NaAu2Sb2 in No. 12 by r2SCAN+rVV10 -> volume of the conventional unit cell (10 atoms) 243.9 Å³, volume per atom 24.39 Å³
zinc-blende GaSb in F-43m by DFT-PBEsol -> volume of the conventional unit cell 228.2 Å³, number of formula units Z 4
Li4SiS4 in No. 62 by DFT (r2SCAN) -> volume of the conventional unit cell 656.6 Å³, number of atoms in the cell 36
Li3Pd4Sn11 in No. 38 by DFT (r2SCAN) -> volume of the conventional unit cell (36 atoms) 753.8 Å³
Sc3Ni2Al in No. 123 by PET-OMat-S (machine-learned potential) -> volume of the conventional unit cell 102.6 Å³, number of formula units Z 1
GeC in R-3m by GFN1-xTB (tight binding) -> volume of the conventional unit cell (hexagonal axes) 155.0 Å³, number of formula units Z 6
FeCoPtNi in No. 47 by MACE-MPA-0 (machine-learned potential) -> volume of the conventional unit cell 50.42 Å³, number of atoms in the cell 4
Mo3PtS7Te in No. 156 by r2SCAN+rVV10 -> volume of the conventional unit cell (Z = 1) 231.3 Å³
ordered PtGe0.5Si0.5 in No. 31 by DFT-PBEsol -> volume of the conventional unit cell (8 atoms) 124.3 Å³
L12 Ag3In by r2SCAN+D3(BJ)-ATM -> volume of the conventional unit cell (4 atoms) 72.43 Å³
Ba2V2Se5 in No. 63 by DFT (r2SCAN) -> volume of the conventional unit cell 1042 Å³, number of formula units Z 4
MgAl2NbO6 in No. 155 by DFT (r2SCAN) -> volume of the conventional unit cell (hexagonal axes, 30 atoms) 280.8 Å³